Calculated properties

r2SCAN+U gives Fe7TiO12 in Cm a theoretical direct band gap of 0.52 eV. r2SCAN+rVV10, with polar phonons by Feynman's polaron gives TaK3Te2Se2 in Fmm2 a hole large-polaron effective mass of 1.300 m0. PET-OMat, by classical dynamics predicts that NbNdCa2O6 in R3 (element: O, temperature: 1200, vacancies: 2) has a log10 of the O tracer diffusion coefficient (or its upper bound) at 1200 K with 2% O vacancies, from MD with a universal interatomic potential of -6.14 cm²/s and a log σ_ion (or upper bound) for O from uMLIP MD at T = 1200 K and 2% O-site vacancy concentration of -0.92 S/cm. PBEsol predicts that L12 Ag3Mg in Pm-3m ((001)-plane biaxial strain: -1.6%) has a density of states N(E) averaged over approximately EF ± 0.2 eV of 0.276 states/eV per atom, a mean Fermi velocity ⟨vF⟩ of 12.03 10⁵ m/s, an isotropically averaged Drude plasma energy of 8.720 eV, an intraband plasma frequency ωp (E ∥ ab) of 8.622 eV, an ωp ∥ c of 8.913 eV and a ρ × λ (directional average) of 8.451 10⁻¹⁶ Ω m².